{"compound": "Fe2Co3", "space_group": "R-3m, no. 166", "method": "r²SCAN", "unit-cell volume (hexagonal axes) [Å³]": 169.4, "number of formula units Z": 3}
{"compound": "BiAsS3", "space_group": "P2_1/c, no. 14", "method": "HSE06+D3", "cell volume V (Z = 4) [Å³]": 450.8, "volume per atom [Å³]": 22.54}
{"compound": "MgHf5Ni6", "space_group": "Immm, no. 71", "method": "r²SCAN", "conventional cell volume [Å³]": 373.5, "number of atoms in the cell": 24, "volume per atom [Å³]": 15.56}
{"compound": "La3MoO6", "space_group": "C2/m, no. 12", "method": "r²SCAN", "volume of the conventional unit cell (40 atoms) [Å³]": 654.8}
{"compound": "HgZn2SeTe2", "space_group": "I-4m2, no. 119", "method": "PBEsol", "cell volume V [Å³]": 336.6, "number of atoms in the cell": 12}
{"compound": "BeMnAl2O6", "space_group": "I4_1/amd, no. 141", "method": "HSE06", "cell volume V [Å³]": 711.2, "number of atoms in the cell": 80}
{"compound": "Hf4TiSe8Te2", "space_group": "P3m1, no. 156", "method": "r2SCAN+rVV10", "volume of the unit cell [Å³]": 384.9, "number of formula units Z": 1}
{"compound": "KRaCl3", "space_group": "R-3, no. 148", "method": "r2SCAN+rVV10", "conventional cell volume (hexagonal axes) [Å³]": 1113, "number of formula units Z": 6}
{"compound": "TiSn2S6", "space_group": "C2/m, no. 12", "method": "vdW-DF2", "volume of the unit cell (18 atoms) [Å³]": 439.5}
{"compound": "SrIr2As2", "space_group": "I4/mmm, no. 139", "method": "r²SCAN", "unit-cell volume [Å³]": 202.0, "number of atoms in the cell": 10}
{"compound": "Al3GaS4Te2", "space_group": "Cm", "method": "PBEsol", "remark": "doubtful: two programs disagree under PBEsol", "cell volume V (20 atoms) [Å³]": 499.1}
{"compound": "K2PtAs2", "space_group": "Cmcm, no. 63", "method": "MACE-MPA-0+D3(BJ) (machine-learned potential)", "remark": "doubtful: it relaxed to a cell whose proportions differ from the given one's by over 8%", "cell volume [Å³]": 535.8, "number of formula units Z": 4, "volume per atom [Å³]": 26.79}
{"compound": "Ti5W", "space_group": "Cmmm, no. 65", "method": "LDA", "conventional cell volume (Z = 2) [Å³]": 190.2}
{"compound": "K2MnPt2", "space_group": "Ibam, no. 72", "method": "r²SCAN", "unit cell volume [Å³]": 590.2, "number of atoms in the cell": 20}
{"compound": "CaCu4Zn2", "space_group": "I4/mmm, no. 139", "method": "r²SCAN", "unit cell volume [Å³]": 205.1, "number of atoms in the cell": 14}
{"compound": "Hf4NbN5", "space_group": "I4/mmm, no. 139", "method": "PBE", "unit-cell volume [Å³]": 230.0, "number of formula units Z": 2, "volume per atom [Å³]": 11.50}
{"compound": "NiCuAl3", "space_group": "I4mm, no. 107", "method": "PBEsol", "cell volume V (Z = 2) [Å³]": 132.0, "volume per atom [Å³]": 13.20}
{"compound": "ordered GaP0.5As0.5", "space_group": "P3m1, no. 156", "method": "optB86b-vdW", "unit cell volume (12 atoms) [Å³]": 261.6, "volume per atom [Å³]": 21.80}
{"compound": "Mg2PdGa3", "space_group": "Pmm2", "method": "r²SCAN", "unit cell volume [Å³]": 104.5, "number of formula units Z": 1, "volume per atom [Å³]": 17.42}
{"compound": "SbVO4", "space_group": "I41/a", "method": "PBEsol", "unit cell volume (24 atoms) [Å³]": 284.1}
{"compound": "ZrTiFe2Ir2Ga2", "space_group": "I-4", "method": "PBEsol", "conventional cell volume [Å³]": 443.6, "number of formula units Z": 4, "volume per atom [Å³]": 13.86}
{"compound": "LaSb2O4I", "space_group": "P4/mmm, no. 123", "method": "MACE-MPA-0 (machine-learned potential)", "conventional cell volume [Å³]": 150.3, "number of atoms in the cell": 8, "volume per atom [Å³]": 18.79}
{"compound": "InAlPAs", "space_group": "P3m1, no. 156", "method": "GFN1-xTB (tight binding)", "unit cell volume [Å³]": 95.02, "number of formula units Z": 1}
{"compound": "dinickel germanide", "space_group": "P6_3/mmc, no. 194", "method": "PBEsol", "conventional cell volume (6 atoms) [Å³]": 68.57, "volume per atom [Å³]": 11.43}